Computed values

r2SCAN+rVV10 run on orthorhombic P2S3 (diphosphorus trisulfide) [#31] finished: isochoric heat capacity (50 K) = 25.5 J/(mol K), isochoric heat capacity (100 K) = 53.5 J/(mol K), isochoric heat capacity (200 K) = 89.5 J/(mol K), isochoric heat capacity (298 K) = 105.5 J/(mol K), isochoric heat capacity (600 K) = 119.5 J/(mol K), isochoric heat capacity (1000 K) = 122.5 J/(mol K)
r2SCAN run on rhombohedral Zr5Sc2O13 [#146] finished: isochoric heat capacity (50 K) = 40 J/(mol K), isochoric heat capacity (100 K) = 136 J/(mol K), isochoric heat capacity (200 K) = 294 J/(mol K), isochoric heat capacity (298 K) = 378 J/(mol K), isochoric heat capacity (600 K) = 462 J/(mol K), isochoric heat capacity (1000 K) = 484 J/(mol K)
r2SCAN+U run on triclinic NbMnF6 [#2] finished: isochoric heat capacity (50 K) = 44.8 J/(mol K), isochoric heat capacity (100 K) = 96.0 J/(mol K), isochoric heat capacity (200 K) = 148.8 J/(mol K), isochoric heat capacity (298 K) = 171.2 J/(mol K), isochoric heat capacity (600 K) = 191.2 J/(mol K), isochoric heat capacity (1000 K) = 196.8 J/(mol K)
r2SCAN run on cubic TaTi7C8 [#225] finished: isochoric heat capacity (50 K) = 14 J/(mol K), isochoric heat capacity (100 K) = 72 J/(mol K), isochoric heat capacity (200 K) = 195 J/(mol K), isochoric heat capacity (298 K) = 274 J/(mol K), isochoric heat capacity (600 K) = 360 J/(mol K), isochoric heat capacity (1000 K) = 384 J/(mol K)
r2SCAN run on tetragonal Ni2ScSi3 [#139] finished: isochoric heat capacity (50 K) = 16.8 J/(mol K), isochoric heat capacity (100 K) = 61.2 J/(mol K), isochoric heat capacity (200 K) = 111.0 J/(mol K), isochoric heat capacity (298 K) = 129.6 J/(mol K), isochoric heat capacity (600 K) = 144.0 J/(mol K), isochoric heat capacity (1000 K) = 147.6 J/(mol K)
r2SCAN+rVV10 run on monoclinic H6O2ZrF6 [#15] finished: isochoric heat capacity (50 K) = 34 J/(mol K), isochoric heat capacity (100 K) = 90 J/(mol K), isochoric heat capacity (200 K) = 168 J/(mol K), isochoric heat capacity (298 K) = 212 J/(mol K), isochoric heat capacity (600 K) = 274 J/(mol K), isochoric heat capacity (1000 K) = 314 J/(mol K)
r2SCAN+U run on triclinic SmMnSe2O6Cl [#2] finished: isochoric heat capacity (50 K) = 52 J/(mol K), isochoric heat capacity (100 K) = 117 J/(mol K), isochoric heat capacity (200 K) = 184 J/(mol K), isochoric heat capacity (298 K) = 218 J/(mol K), isochoric heat capacity (600 K) = 255 J/(mol K), isochoric heat capacity (1000 K) = 267 J/(mol K)
r2SCAN+U run on monoclinic CuMnP2O8 [#11] finished: isochoric heat capacity (50 K) = 29 J/(mol K), isochoric heat capacity (100 K) = 77 J/(mol K), isochoric heat capacity (200 K) = 150 J/(mol K), isochoric heat capacity (298 K) = 196 J/(mol K), isochoric heat capacity (600 K) = 259 J/(mol K), isochoric heat capacity (1000 K) = 283 J/(mol K)
r2SCAN+rVV10 run on C6H8CdCl2N2 [P21/m] finished: isochoric heat capacity (50 K) = 55 J/(mol K), isochoric heat capacity (100 K) = 101 J/(mol K), isochoric heat capacity (200 K) = 158 J/(mol K), isochoric heat capacity (298 K) = 203 J/(mol K), isochoric heat capacity (600 K) = 308 J/(mol K), isochoric heat capacity (1000 K) = 374 J/(mol K)
r2SCAN+U run on melilite CoSr2Si2O7 finished: isochoric heat capacity (50 K) = 42 J/(mol K), isochoric heat capacity (100 K) = 101 J/(mol K), isochoric heat capacity (200 K) = 172 J/(mol K), isochoric heat capacity (298 K) = 214 J/(mol K), isochoric heat capacity (600 K) = 268 J/(mol K), isochoric heat capacity (1000 K) = 287 J/(mol K)
r2SCAN run on Ba2ZnO3 [C2/c] finished: isochoric heat capacity (50 K) = 38.4 J/(mol K), isochoric heat capacity (100 K) = 79.2 J/(mol K), isochoric heat capacity (200 K) = 117.6 J/(mol K), isochoric heat capacity (298 K) = 132.6 J/(mol K), isochoric heat capacity (600 K) = 144.6 J/(mol K), isochoric heat capacity (1000 K) = 147.6 J/(mol K)
r2SCAN run on PrAu2Si2 [I4/mmm] finished: isochoric heat capacity (50 K) = 51.0 J/(mol K), isochoric heat capacity (100 K) = 82.5 J/(mol K), isochoric heat capacity (200 K) = 108.5 J/(mol K), isochoric heat capacity (298 K) = 116.5 J/(mol K), isochoric heat capacity (600 K) = 122.5 J/(mol K), isochoric heat capacity (1000 K) = 124.0 J/(mol K)
r2SCAN run on ZrRuTe [F-43m] finished: isochoric heat capacity (50 K) = 17.7 J/(mol K), isochoric heat capacity (100 K) = 46.8 J/(mol K), isochoric heat capacity (200 K) = 66.0 J/(mol K), isochoric heat capacity (298 K) = 70.5 J/(mol K), isochoric heat capacity (600 K) = 73.8 J/(mol K), isochoric heat capacity (1000 K) = 74.4 J/(mol K)
r2SCAN+rVV10 run on monoclinic HgPb2O2Cl2 [#12] finished: isochoric heat capacity (50 K) = 74.9 J/(mol K), isochoric heat capacity (100 K) = 115.5 J/(mol K), isochoric heat capacity (200 K) = 147.0 J/(mol K), isochoric heat capacity (298 K) = 159.6 J/(mol K), isochoric heat capacity (600 K) = 170.1 J/(mol K), isochoric heat capacity (1000 K) = 172.9 J/(mol K)
r2SCAN run on monoclinic Cu2GeSe3 (copper germanium selenide) [#9] finished: isochoric heat capacity (50 K) = 52.8 J/(mol K), isochoric heat capacity (100 K) = 102.0 J/(mol K), isochoric heat capacity (200 K) = 134.4 J/(mol K), isochoric heat capacity (298 K) = 142.2 J/(mol K), isochoric heat capacity (600 K) = 147.6 J/(mol K), isochoric heat capacity (1000 K) = 148.8 J/(mol K); vs lab value: Cu2GeSe3 (Imm2): heat capacity = 148 J/(mol K) (300 K)
r2SCAN+U run on rhombohedral Co10Ba3O17 [#166] finished: isochoric heat capacity (50 K) = 78 J/(mol K), isochoric heat capacity (100 K) = 222 J/(mol K), isochoric heat capacity (200 K) = 456 J/(mol K), isochoric heat capacity (298 K) = 579 J/(mol K), isochoric heat capacity (600 K) = 699 J/(mol K), isochoric heat capacity (1000 K) = 729 J/(mol K)
r2SCAN run on rhombohedral Zr3ScF15 [#167] finished: isochoric heat capacity (50 K) = 53 J/(mol K), isochoric heat capacity (100 K) = 165 J/(mol K), isochoric heat capacity (200 K) = 323 J/(mol K), isochoric heat capacity (298 K) = 391 J/(mol K), isochoric heat capacity (600 K) = 450 J/(mol K), isochoric heat capacity (1000 K) = 466 J/(mol K)
r2SCAN run on rhombohedral SrZnSe2O8 [#148] finished: isochoric heat capacity (50 K) = 54 J/(mol K), isochoric heat capacity (100 K) = 114 J/(mol K), isochoric heat capacity (200 K) = 184 J/(mol K), isochoric heat capacity (298 K) = 223 J/(mol K), isochoric heat capacity (600 K) = 272 J/(mol K), isochoric heat capacity (1000 K) = 288 J/(mol K)
r2SCAN run on hexagonal SnAgLa3S7 [#173] finished: isochoric heat capacity (50 K) = 90 J/(mol K), isochoric heat capacity (100 K) = 182 J/(mol K), isochoric heat capacity (200 K) = 256 J/(mol K), isochoric heat capacity (298 K) = 278 J/(mol K), isochoric heat capacity (600 K) = 294 J/(mol K), isochoric heat capacity (1000 K) = 298 J/(mol K)
r2SCAN+U run on LiLa4NiO8 [Cmmm] finished: isochoric heat capacity (50 K) = 56 J/(mol K), isochoric heat capacity (100 K) = 140 J/(mol K), isochoric heat capacity (200 K) = 241 J/(mol K), isochoric heat capacity (298 K) = 287 J/(mol K), isochoric heat capacity (600 K) = 330 J/(mol K), isochoric heat capacity (1000 K) = 342 J/(mol K)
r2SCAN+rVV10 run on Rb4In2S5 [P-1] finished: isochoric heat capacity (50 K) = 128 J/(mol K), isochoric heat capacity (100 K) = 196 J/(mol K), isochoric heat capacity (200 K) = 245 J/(mol K), isochoric heat capacity (298 K) = 260 J/(mol K), isochoric heat capacity (600 K) = 271 J/(mol K), isochoric heat capacity (1000 K) = 273 J/(mol K)
r2SCAN run on tetragonal Zn2GeSe4 [#121] finished: isochoric heat capacity (50 K) = 59.5 J/(mol K), isochoric heat capacity (100 K) = 114.8 J/(mol K), isochoric heat capacity (200 K) = 154.7 J/(mol K), isochoric heat capacity (298 K) = 165.2 J/(mol K), isochoric heat capacity (600 K) = 172.2 J/(mol K), isochoric heat capacity (1000 K) = 173.6 J/(mol K)
r2SCAN run on monoclinic GaCa2GeN [#11] finished: isochoric heat capacity (50 K) = 27.5 J/(mol K), isochoric heat capacity (100 K) = 67.0 J/(mol K), isochoric heat capacity (200 K) = 100.5 J/(mol K), isochoric heat capacity (298 K) = 111.5 J/(mol K), isochoric heat capacity (600 K) = 121.0 J/(mol K), isochoric heat capacity (1000 K) = 123.5 J/(mol K)
r2SCAN+U run on trigonal CoSb2O6 (cobalt antimonate) [#162] finished: isochoric heat capacity (50 K) = 20.7 J/(mol K), isochoric heat capacity (100 K) = 60.3 J/(mol K), isochoric heat capacity (200 K) = 124.2 J/(mol K), isochoric heat capacity (298 K) = 163.8 J/(mol K), isochoric heat capacity (600 K) = 205.2 J/(mol K), isochoric heat capacity (1000 K) = 216.9 J/(mol K)